First-principles data

Ca₂Sb (#139), T = 300 K / r2SCAN+rVV10 / frequency below which heat is carried (50%): 61 cm-1 / frequency below which heat is carried (90%): 166 cm-1
AlMgCsF₆ (#74) / r²SCAN / mean Bader basin volume (Cs): 35.1 Å³ / mean Bader basin volume (Mg): 4.4 Å³ / mean Bader basin volume (Al): 3.0 Å³ / mean Bader basin volume (F): 14.1 Å³
α-cristobalite GeO₂ (#92) / PBEsol0 / calculated smallest direct gap: 6.234 eV; vs observed: GeO2 (rutile, P42/mnm): band gap 4.68 eV
Ru₅NiNb₆ (#12) / r²SCAN / mean interband ε2 from 800 to 2500 nm: 53